According to r2SCAN+D4, α-As2Te3 (space group C2/m) has a cell volume of 591.4 Å³ and a number of atoms in the cell of 20.

According to r²SCAN, YSc2MgPt4 (space group R-3m) has a conventional cell volume (hexagonal axes, 24 atoms) of 438.5 Å³.

According to r²SCAN, BaGeO2 (space group P-1) has a unit cell volume of 1470 Å³ and a number of atoms in the cell of 80.

According to LDA, MgSiAs2 (space group Pna21) has a volume of the conventional unit cell of 368.0 Å³ and a number of atoms in the cell of 16.

According to PBEsol, PtIr3Ge4 (space group Pm) has a volume of the unit cell of 124.5 Å³ and a number of atoms in the cell of 8.

According to SOGGA, SrAuSi3 (space group I4mm) has a unit cell volume of 187.6 Å³ and a number of atoms in the cell of 10.

According to PBEsol, ZrNbMoN3 (space group P21/m) has a conventional cell volume of 126.9 Å³ and a number of formula units Z of 2.

According to PBEsol, Sn5SSe3Te (space group I4mm) has a unit cell volume of 539.3 Å³, a number of formula units Z of 2 and a volume per atom of 26.96 Å³.

According to r²SCAN, AlTi3CN3 (space group Pm-3m) has a conventional cell volume of 75.36 Å³, a number of atoms in the cell of 8 and a volume per atom of 9.420 Å³.

According to r2SCAN+rVV10, FeSeS (space group P21/c) has a volume of the conventional unit cell of 177.5 Å³ and a number of formula units Z of 4.

According to PBEsol, Sr3Ga4 (space group Immm) has a unit-cell volume (14 atoms) of 391.3 Å³ and a volume per atom of 27.95 Å³.

At the optB88-vdW level, Ca4AlAs (space group P4/mmm) shows a unit cell volume (Z = 1) of 189.2 Å³.

At the r2SCAN+rVV10 level, IrTaNbO7 (space group Pna21) shows a volume of the conventional unit cell of 460.4 Å³ and a number of atoms in the cell of 40.

At the PBEsol level, HfTiN (space group Cmmm) shows a conventional cell volume of 162.5 Å³ and a number of atoms in the cell of 12.

According to Stillinger-Weber (force field), CdZn2Te3 (space group P3m1) has a conventional cell volume of 180.8 Å³ and a number of atoms in the cell of 6.

According to r²SCAN, YMg2Ga2 (space group I4/mmm) has a conventional cell volume of 211.5 Å³ and a number of atoms in the cell of 10.

At the PBE level, rutile SnO2 (space group P42/mnm) shows a volume of the conventional unit cell of 75.54 Å³ and a number of formula units Z of 2.

At the r²SCAN level, Sc4AsSe3 (space group Cmmm) shows a unit cell volume (Z = 2) of 328.9 Å³.

At the PET-MAD-S 1.6 (machine-learned potential) level, In2Ga2AlN5 (space group R3m) shows a volume of the conventional unit cell (hexagonal axes, 30 atoms) of 384.3 Å³.

At the rVV10 level, TiWS3Se (space group P3m1) shows a unit cell volume (12 atoms) of 237.4 Å³.

According to r2SCAN+rVV10, CsTa8Si2Te8 (space group P422) has a unit cell volume of 518.3 Å³ and a number of formula units Z of 1.

At the r²SCAN level, La2PdCu4Ge3 (space group P-4m2) shows a unit cell volume (Z = 1) of 180.5 Å³.

According to r²SCAN, Ba2Cu5F14 (space group C2/c) has a unit cell volume (84 atoms) of 1108 Å³ and a volume per atom of 13.19 Å³.

At the r²SCAN level, Eu2ZnGe2OS6 (space group P-421m) shows a volume of the conventional unit cell (Z = 2) of 539.3 Å³.